First-principles data

Ra$_{3}$VO$_{5}$ in I4/mcm, No. 140 by r2SCAN+U => electric field gradient V$_{zz}$ at V 6.79 ×10²¹ V/m², η$_{Q}$(V) 0.00, abs(C$_{Q}$) for V 8.54 MHz, highest pure quadrupole resonance frequency of vanadium 1.83 MHz
GeAsP in C2, No. 5 by r2SCAN+rVV10 and r2SCAN => largest longitudinal piezoelectric stress constant 0.11 C/m², longitudinal piezoelectric d constant maximised over direction 1.5 pC/N, largest shear piezoelectric modulus d 3.1 pC/N, abs(d$_{h}$) 0.1 pC/N, maximum longitudinal piezoelectric voltage coefficient g$_{33}$* 19.0 mV m/N, maximum piezoelectric coupling k² for the thickness mode 0.2 %
Ba4H6O in P63mc by HSE06 => calculated smallest direct gap 3.88 eV, calculated band gap with SOC 3.83 eV
Ga(010) on a graphite-type C(0001) substrate by r2SCAN+rVV10 (remark: this method failed its lab check) => ideal work of separation 0.33 J/m^2, W$_{ad}$ (capped at 2γ_metal) 0.33 J/m^2, contact angle 139 deg [measured: Ga on C (graphite): work of adhesion = 0.16 J/m² (1273 K, liquid metal, contact angle)]
Ta$_{4}$Nb$_{3}$Mn in P4/mmm, No. 123 by r2SCAN => Ta 5d partial density of states at the Fermi level per eV per Ta atom 0.82, Nb 4d partial density of states at the Fermi level per eV per Nb atom 1.06, Mn 3d partial density of states at the Fermi level per eV per Mn atom 0.62
K2ZnH4 in Pnma by r2SCAN => root-mean-square displacement of hydrogen atoms along a at 298 K 0.209 Å, rms vibrational amplitude of H in the b direction at 298 K 0.217 Å, root-mean-square displacement of hydrogen along the c axis at 298 K 0.219 Å
Sr$_{2}$Ir$_{4}$InGe$_{3}$ in P$\bar{4}$m2, No. 115 by r2SCAN => ρλ along the worst axis 36.2 ×10⁻¹⁶ Ω m²
K$_{3}$SiF$_{7}$ in P4/mbm, No. 127 by r2SCAN => electron–LO-phonon coupling constant α$_{e}$ 5.91, average LO phonon energy 35 meV
Ca$_{3}$MgPt$_{8}$ in R3m, No. 160 by r2SCAN => unscreened Drude plasma energy 4.20 eV, unscreened plasma energy (minimum over polarisation directions) 4.10 eV, plasmonic quality factor −ε$_{1}$/ε$_{2}$ at 633 nm 0.35, opaque-surface solar absorptance α$_{sol}$ 36 %, T$_{lum}$ (film thickness 10 nm) 27 %, hyperbolic bandwidth 0.00 eV
double perovskite Ba$_{2}$NiOsO$_{6}$(110) surface, outermost layer 2 O, subsurface Ba$_{2}$NiOsO$_{2}$ by r2SCAN => vertical relaxation of surface oxygen (negative towards the centre of the slab) -0.13 Å
Rb$_{2}$La$_{2}$PaSe$_{6}$ in C2/m, No. 12 by r2SCAN+rVV10 => mean Rb Bader volume 29.9 Å³, mean La Bader volume 22.4 Å³, mean Pa Bader volume 21.6 Å³, mean Se Bader volume 41.1 Å³
orthorhombic lithium gallium disulfide(100) surface by r2SCAN+rVV10 => surface formation energy 0.67 J/m^2
LiZr2(AsO4)3 in R-3c by r2SCAN => linear pressure coefficient of E$_{g}$ 5.7 meV/GPa, calculated volume deformation potential of the band gap a$_{V}$ -0.38 eV, calculated slope of the minimum direct gap vs. ln(V/V$_{0}$) -0.38 eV, bulk modulus 66.7 GPa
Ca$_{2}$CdAs$_{2}$ in Cm, No. 8 by r2SCAN => shear modulus 33 GPa, E-modulus 81 GPa
junction between AlSb$_{0.9375}$As$_{0.0625}$ and Al$_{0.1875}$In$_{0.8125}$As, coherently strained to (001)-oriented GaSb by HSE06+SOC => band offset CBM(In$_{0.8125}$Al$_{0.1875}$As) − CBM(AlAs$_{0.0625}$Sb$_{0.9375}$) -1.167 eV, band offset VBM(AlAs$_{0.0625}$Sb$_{0.9375}$) − VBM(In$_{0.8125}$Al$_{0.1875}$As) 0.212 eV, calculated band gap of AlSb0.9375As0.0625 1.502 eV, calculated band gap of Al0.1875In0.8125As 0.548 eV
NiV$_{3}$O$_{8}$ in P1, No. 1 by r2SCAN+U (remark: without LO-TO splitting) => highest phonon wavenumber at q = 0 (without LO–TO splitting) 1003 cm-1
Rb2CeAu2Se4 in C2/m by r2SCAN+rVV10 => electron effective mass 19.00 mₑ
F-43m CdTe(110) on R-3m KNdTe2(10-14) by r2SCAN+rVV10 with HSE06 band edges (remark: 4f levels left out) => band offset VBM(CdTe) − VBM(KNdTe$_{2}$) 0.0347 eV, band offset CBM(CdTe) − CBM(KNdTe$_{2}$) -0.263 eV
K$_{6}$CoSe$_{4}$ in P6$_{3}$mc, No. 186, Se 3d core level, reference: 2H-NbSe2, in space group 194 by r2SCAN => VBM-referenced binding energy (BE) 52.81 eV, core-level shift -0.29 eV, initial-state shift -1.33 eV, final-state screening contribution to the chemical shift 1.04 eV
SrMgIn$_{6}$ in P4/mmm, No. 123 by r2SCAN => atomic volume 28.3 Å3/atom
dinickel orthosilicate in Fd$\bar{3}$m, No. 227 by HSEsol => net magnetization 0.57 Bohr magnetons per atom
Mo$_{3}$CoP$_{4}$ in Pnnm, No. 58 by r2SCAN+rVV10 => net magnetization 0.00 Bohr magnetons per atom
Sc$_{3}$MgCo$_{8}$ in R3m, No. 160 by r2SCAN+DMFT at 600 K with a fixed double counting, paramagnetic => charge gap of the paramagnetic DMFT solution 0.0 eV
ThTcAsN in P4/nmm by r2SCAN => absorptive part ε$_{2}$ of the interband dielectric function averaged from 800 to 2500 nm 8.9